Computed values

formula & symmetry & system & functional & result \\
\hline
CdSeTe & P2$_{1}$3, No. 198 & element: Te & r2SCAN+rVV10, harmonic & ratio of the lowest phonon gap's upper edge to its lower (1 if there is no gap) by r2SCAN 1.49; zero-point energy by r2SCAN 19.9 meV per atom; vibrational entropy at 298 K by r2SCAN 136.2 J/(mol K); mean frequency of Te's vibrations by r2SCAN 105 cm⁻¹; mean force constant of Te by r2SCAN 105 N/m; root-mean-square displacement of Te along one axis at 0 K by r2SCAN 0.0407 Å \\
ScMg2Sn2 & Cmcm & - & r2SCAN & energy above hull 119 meV/atom; cohesive energy 3.11 eV/atom; states at Fermi level 0.34 per eV per atom; unenhanced Sommerfeld coefficient 3.95 mJ/(mol K²); density 4.83 g/cm³; formation energy with spin-orbit coupling -0.315 eV/atom \\
titanium niobium molybdenum silicide (TiNbMoSi) & P4mm, No. 99 & - & PBEsol+DMFT & electronic heat capacity coefficient γ 9.856 mJ/(mol K²) \\
BC$_{4}$KN$_{4}$ & I4$_{1}$/a, No. 88 & - & r2SCAN & isochoric heat capacity (50 K) 55 J/(mol K); isochoric heat capacity (100 K) 98 J/(mol K); isochoric heat capacity (200 K) 144 J/(mol K); isochoric heat capacity (298 K) 169 J/(mol K); isochoric heat capacity (600 K) 204 J/(mol K); isochoric heat capacity (1000 K) 224 J/(mol K) \\